DFT results

- LaAu2GaSn (P4/nmm, no. 129): r2SCAN average volume per atom 22.5 A^3/atom
- BeHg2Te3 (Cmc2_1, no. 36): PBEsol average volume per atom 29.5 A^3/atom
- AgZnGaSe3 (Cm), +0.5% uniaxial strain along [010]: PBEsol average volume per atom 23.7 A^3/atom
- Ba8In3 (Pm-3m, no. 221): r2SCAN average volume per atom 54.9 A^3/atom
- β-CsCoO2: r2SCAN average volume per atom 18.9 A^3/atom
- PdInSn (F-43m): PET-OMat-S (machine-learned potential) average volume per atom 23.0 A^3/atom
- La3BiTe6 (Cmc2_1, no. 36): r²SCAN+rVV10 average volume per atom 37.1 A^3/atom
- KLiSr2I6 (R3, no. 146): r²SCAN+rVV10 average volume per atom 42.3 A^3/atom